Computed values

Crystal & Space group & Functional & Distance to the convex hull [meV atom⁻¹] & Cohesive energy per atom [eV per atom] & Total DOS at the Fermi energy [per eV per atom] & Bare Sommerfeld coefficient [mJ/(mol K²)] & ρ [g/cm3] \\
\hline
Y4Fe4Al & C2/m & r2SCAN & 124 & 4.30 & 0.52 & 10.98 & 5.33 \\
zirconium ruthenium carbide Zr2Ru6C & Fm-3m, cubic & r2SCAN & 44 & 6.65 & 0.69 & 14.58 & 10.44 \\